Simulation summary

- double perovskite Cs2AgInF6 [Fm-3m]: PW91 cell volume V 778.2 Å³, number of atoms in the cell 40, volume per atom 19.45 Å³
- SrCa3Au2 [C2/m]: r²SCAN conventional cell volume 767.0 Å³, number of formula units Z 4
- Ru4Ge3Si [R3]: LAK unit cell volume (hexagonal axes) 348.0 Å³, number of formula units Z 3
- MgLaPd2Ge [I-4m2]: TM unit cell volume (10 atoms) 199.7 Å³
- MnCo [Pm-3m]: r²SCAN+rVV10 cell volume V 22.70 Å³, number of atoms in the cell 2
- Tl2PbS3 [Immm]: r²SCAN+rVV10 unit cell volume (Z = 2) 297.1 Å³, volume per atom 24.76 Å³
- CsCl-type LaAg: r²SCAN unit-cell volume 55.51 Å³, number of atoms in the cell 2
- MgZnSn2O6 [R3]: r²SCAN volume of the conventional unit cell (hexagonal axes) 340.4 Å³, number of formula units Z 3
- Gd3Rh5B2 [P4/mbm]: PBE+U unit cell volume (Z = 2) 323.8 Å³, volume per atom 16.19 Å³
- MnOs4Co2Pd [I4/mmm]: PBEsol unit-cell volume 207.2 Å³, number of atoms in the cell 16
- C7H5BrTe2 [P21]: rVV10 unit cell volume (Z = 2) 442.0 Å³
- Ba2Cu(PO4)2 [C2/m]: r²SCAN+U volume of the unit cell (Z = 2) 416.8 Å³
- MoSeTe [P63mc]: LDA volume of the conventional unit cell 128.5 Å³, number of atoms in the cell 6
- InN [P-6m2]: AM05 cell volume V (2 atoms) 26.81 Å³
- SnSe [Pm-3m]: PBEsol cell volume V (Z = 1) 46.66 Å³
- ordered PdTe1.75Se0.25 [R3]: PBEsol unit cell volume (hexagonal axes, 36 atoms) 831.9 Å³
- La4OsRhFe2Si8 [Cm]: PET-OMat-S (machine-learned potential) cell volume 596.4 Å³, number of atoms in the cell 32, volume per atom 18.64 Å³
- AgMgZn4 [P-6]: rVV10 unit-cell volume (Z = 1) 98.41 Å³
- MoRu5 [Cmmm]: revTPSS unit cell volume (12 atoms) 164.7 Å³
- Ba3InN3 [P63/m]: PET-OMat-S+D3(BJ) (machine-learned potential) volume of the conventional unit cell 338.2 Å³, number of atoms in the cell 14, volume per atom 24.16 Å³
- Cu2CoO2F [P-3m1]: PBE+U unit cell volume (12 atoms) 125.4 Å³
- Co6HfTiNbSi6 [Fmm2]: r²SCAN unit cell volume (Z = 4) 764.0 Å³
- Lu5Ni13 [R-3m]: PBE cell volume V (hexagonal axes) 772.2 Å³, number of atoms in the cell 54, volume per atom 14.30 Å³
- Ca3Pd2As4 [C2/m]: PBEsol unit cell volume 379.0 Å³, number of formula units Z 2
- Al3PAs2 [I-4m2]: r²SCAN+D3(BJ) unit cell volume (12 atoms) 262.1 Å³, volume per atom 21.84 Å³
- YScRuPt [P4mm]: r²SCAN cell volume 74.24 Å³, number of formula units Z 1
- Mn2CoPd8 [C2/m]: MACE-MPA-0 (machine-learned potential) volume of the unit cell 329.6 Å³, number of formula units Z 2, volume per atom 14.98 Å³
- MnCrO2(OH)2 [Cc]: r²SCAN+U unit-cell volume (32 atoms) 258.6 Å³
- SrPdH6 [F-43m]: r²SCAN+rVV10 unit cell volume (Z = 4) 409.9 Å³
- PdNiSi2 [P21/m]: SevenNet-l3i5 (machine-learned potential) conventional cell volume (8 atoms) 109.4 Å³
- Rb2KCrO4 [P21]: r²SCAN+U unit cell volume (16 atoms) 305.4 Å³, volume per atom 19.09 Å³
- BVO4 [I41/amd]: PET-MAD-S 1.6 (machine-learned potential) conventional cell volume (24 atoms) 191.0 Å³